DFT results

r²SCAN gives orthorhombic Rh2Ir5Pt (space group No. 21) a D_calc of 19.93 g/cm3, an avg. NN distance rNN of 2.695 angstrom, an a-axis lattice constant of 5.432 angstrom, a lattice constant b of 7.688 angstrom, a lattice parameter c of 5.436 angstrom and a Pt–neighbour distance averaged over the 12 closest atoms of 2.724 angstrom.

r2SCAN+rVV10 gives amorphous Ge41Se59 (remark: a learned potential made the glass) a material density of 4.482 g/cm3, an elastic modulus (E) of 21.218 GPa, a CN_avg of 2.790, an avg. bond length of 2.423 angstrom and a formation energy of -0.171 eV atom⁻¹.

r²SCAN gives trigonal ordered Sr0.8Ca0.2O (space group No. 156) a D_calc of 4.47 g/cm3 and a cohesive energy of 5.26 eV atom⁻¹.

r²SCAN predicts that TaNbW (space group Fmm2) has a D_calc of 14.75 g/cm3, an energy above the convex hull of competing phases of 45 meV per atom, a cohesive energy of 7.45 eV atom⁻¹ and a DOS at the Fermi level of 0.93 per eV per atom.

r²SCAN gives tetragonal La2Cu3Sn6 (space group No. 107) a D_calc of 7.43 g/cm3.

HSEsol predicts that monoclinic Cd31PoSe24S8 (space group No. 8) has a D_calc of 5.54 g/cm3 and an energy above the convex hull of competing phases of 24 meV per atom.

r²SCAN gives μ-phase Ta6Ni7 a D_calc of 14.02 g/cm3, an energy above the convex hull of competing phases of 38 meV per atom, a cohesive energy of 6.44 eV atom⁻¹ and a DOS at the Fermi level of 0.77 per eV per atom.

PBEsol predicts that InCu2Sb (space group Pmmm) has a D_calc of 7.963 g/cm3, an avg. NN distance rNN of 2.666 angstrom, an a-axis lattice constant of 3.391 angstrom, a lattice constant b of 4.116 angstrom, a lattice parameter c of 5.434 angstrom and an average distance from the Cu site to its 6 nearest neighbors of 2.683 angstrom.

r²SCAN gives cubic Mg2CrAu (space group No. 225) a D_calc of 7.04 g/cm3, an energy above the convex hull of competing phases of 178 meV per atom, a cohesive energy of 2.79 eV atom⁻¹ and a DOS at the Fermi level of 0.31 per eV per atom.

r2SCAN+rVV10 predicts that Si21Te79 glass (remark: a learned potential made the glass) has a material density of 4.90 g/cm3.

r2SCAN+U predicts that monoclinic Sr4Ti3MoO12 (space group No. 12) has a D_calc of 5.32 g/cm3.

r²SCAN predicts that cubic Ti13Re3Pt16N6 (space group No. 221) (without spin polarization) has a D_calc of 14.23 g/cm3, a cohesive energy of 6.42 eV atom⁻¹ and a DOS at the Fermi level of 0.737 per eV per atom.